We ran r2SCAN+rVV10 on rhombohedral rubidium yttrium beryllium chloride RbYBe2Cl8 (space group No. 148) and found that its effective mass of electrons is 3.50 m_e.
When cubic barium strontium hafnium oxide BaSrHf2O6 (space group No. 225) is calculated with LDA, the effective mass of electrons is 0.45 m_e.
When C3H3IO2 (space group Cmce) is calculated with r2SCAN+rVV10, the effective mass of electrons is 1.90 m_e.
We ran r2SCAN+U+rVV10 on tetragonal cesium mercury iron bromide Cs2HgFeBr6 (space group No. 139) and found that its effective mass of electrons is 0.63 m_e.
When monoclinic niobium vanadium oxide NbV3O10 (space group No. 6) is calculated with r2SCAN+D3(BJ) (remark: doubtful), the effective mass of electrons is 1.79 m_e.
When monoclinic rubidium magnesium neptunium selenide Rb3Mg2NpSe6 (space group No. 12) is calculated with r2SCAN+rVV10, the effective mass of electrons is 3.90 m_e.
We ran r2SCAN+rVV10 on CsPbCl5 (space group Immm) and found that its effective mass of electrons is 1.20 m_e.
When monoclinic palladium tin selenide PdSnSe3 (space group No. 12) is calculated with r2SCAN+rVV10, the effective mass of electrons is 0.35 m_e.